First-principles data

formula; symmetry; system; functional; result
MgTlO6Br; No. 163; -; DFT-PBEsol; "near-Fermi-level density of states (DOS, window half-width ≈ 0.4 eV) 0.371 states/eV per atom; ΔE relative to the P312 configuration -17.72 meV/atom"
LiMnV(PO4)3; No. 2; -; r2SCAN+U; ΔE_f -2.38 eV per atom
beta-silicon nitride; -; P(Si)–O(i) center; hybrid DFT (HSE06); "pairing energy (E_F at the VBM, positive = bound) -0.13 eV; pairing energy (neutral defects, positive = bound) 3.32 eV"
GaTeCl; No. 58; -; r2SCAN+rVV10; m_e* 0.47 m0